Computed values

Formula & Space group & System & Method & Remark & Result \\
\hline
monoclinic Fe$_3$Au$_5$ & P2/m & - & BEEF-vdW & not the ground state & magnetic moment 0.00 Bohr magnetons per atom \\
MnPd2Cu & Fm-3m & - & r²SCAN with spin–orbit coupling & - & orbital moment of Mn for a-axis magnetisation 0.007 Bohr magnetons; orbital moment of Pd for a-axis magnetisation 0.010 Bohr magnetons \\
tetragonal FeAlSi & I4mm & - & r2SCAN & - & interband ε$_2$ at 0.5 eV 16; interband ε$_2$ at 0.75 eV 9.1; interband ε$_2$ at 1 eV 10; interband ε$_2$ at 1.25 eV 11; interband ε$_2$ at 1.5 eV 8.4; interband ε$_2$ at 2 eV 11 \\
monoclinic CaAlNbO$_5$ & C2/c & - & r2SCAN & - & hole effective mass at 6° from the normal to the bc plane 2.3 mₑ; hole effective mass at 6 degrees from the crystallographic c direction 2.7 mₑ; effective mass of holes in the b direction 7.3 mₑ \\
monoclinic Ca$_2$HfVN$_4$ & P2/m & using the Ca$_2$HfTaN$_4$ cell parameters & BEEF-vdW & doubtful: the cells may be in different spin or electronic states, so their differences needn't come from the stated change & computed band gap E$_g$ 0.00 eV \\
tetragonal P$_2$O$_5$ & P4$_1$2$_1$2 & (100) face & r2SCAN & - & specific surface energy 0.37 J/m^2 \\
monoclinic Li$_3$SmHo$_2$S$_6$ & C2/m & - & r2SCAN & 4f levels left out & formation energy relative to the convex hull 2 meV/atom; D$_{calc}$ 4.66 g/cm^3 \\
cubic PdCd & Pm$\bar{3}$m & using the PdIn cell parameters & PBEsol & doubtful & average Fermi velocity 7.745 10⁵ m/s \\
Sc2Rh5ZnB2 & P4/mbm & (110) surface, ending in half a plane of Zn over ScRh2 & r2SCAN & - & work function 4.13 eV \\
tetragonal MnPd$_2$Zn & I4/mmm & - & r2SCAN & - & small-sphere absorption in water over the 400–700 nm range 13 μm²/μm³; small-sphere absorption in water over the 700–1350 nm range 3.5 μm²/μm³ \\
tetragonal SrCaSi$_4$ & I$\bar{4}$m2 & - & r2SCAN & - & ħω_p 3.80 eV; rms Fermi velocity ⟨v_F²⟩^(1/2) 6.65 ×10⁵ m/s; resistivity–mean free path product (ρλ) 23.7 ×10⁻¹⁶ Ω m²; ω$_p$,min 2.96 eV; plasma frequency along the direction where it is highest 4.15 eV; ρ × λ (best axis) 20.7 ×10⁻¹⁶ Ω m² \\
tetragonal TiV$_3$C$_4$ & I4/mmm & - & r2SCAN & - & rigidity modulus 219 GPa; Young's modulus 530 GPa \\
monoclinic LaCoZn & C2/m & - & r2SCAN & - & density of states at the Fermi level 0.69 per eV per atom \\
monoclinic CaLaY$_2$Se$_4$ & P2/m & - & r²SCAN+rVV10 & - & V$_{zz}$(Ca) -0.16 ×10²¹ V/m²; Ca quadrupolar asymmetry parameter η$_Q$ 0.43; abs(C$_Q$) for Ca 0.159 MHz; highest Ca NQR frequency 0.033 MHz; V$_{zz}$(La) -0.86 ×10²¹ V/m²; La quadrupolar asymmetry parameter η$_Q$ 0.30 \\
TiCoSi & Pnma & (001) surface, ending in Ti over Si & r2SCAN & - & work function 3.57 eV \\
monoclinic Au$_8$Ag$_3$ & C2/m & - & r2SCAN & - & volume per atom 17.5 Å^3/atom \\
triclinic C$_8$H$_{12}$O$_5$ & P$\bar{1}$ & - & r²SCAN+rVV10 & - & volume per atom 8.4 Å^3/atom \\
hexagonal Sc$_4$SnO$_2$Se & P$\bar{6}$m2 & - & PBEsol & - & lowest zone-center optical phonon frequency (negative if imaginary) 76.22 cm-1; phonon-limited basal-plane resistivity at 300 K 22.04 uOhm cm; phonon-induced electrical resistivity in the c direction at 300 K 119.1 uOhm cm; electron-phonon coupling constant λ 0.368; electronic MFP λ$_e$ (T = 300 K) 6.450 nm \\
monoclinic BaNi(SO$_4$)$_2$ & C2/m & (110) face, top layer O, then S, O and 2 O & r²SCAN+U & - & out-of-plane displacement of outer oxygen atoms (positive away from the slab centre) -0.10 Å \\
hexagonal Hf$_2$Fe$_{12}$P$_7$ & P$\bar{6}$ & - & r2SCAN & - & D$_{calc}$ 8.48 g/cm^3 \\
Sc4Mg3Hf & P4/mmm & (100) surface, ending in half a plane of Sc over Mg3Hf & r2SCAN & - & mean tensile surface stress (τ$_{11}$ + τ$_{22}$)/2 1.3 N/m \\
rhombohedral Ba$_3$In$_4$O$_9$ & R32 & mobile electrons & r²SCAN with spin–orbit coupling & - & S (600 K, doping 1e+18 cm⁻³) -420 μV K⁻¹; S (600 K, doping 1e+19 cm⁻³) -228 μV K⁻¹; S (600 K, doping 1e+20 cm⁻³) -79 μV K⁻¹ \\
Al$_{0.6875}$Ga$_{0.3125}$P/GaAs interface (substrate: GaAs(001)) & - & - & HSE06 with spin–orbit coupling & - & conduction-band edge of GaAs above that of Al$_{0.6875}$Ga$_{0.3125}$P 0.175 eV; valence-band edge of Al$_{0.6875}$Ga$_{0.3125}$P above that of GaAs -0.709 eV; computed band gap of Al$_{0.6875}$Ga$_{0.3125}$P 1.838 eV; computed band gap of GaAs 1.304 eV \\
RbFeCrF6 & C2 & - & r²SCAN+U & - & energy distance to the opposite-spin VBM 1.44 eV \\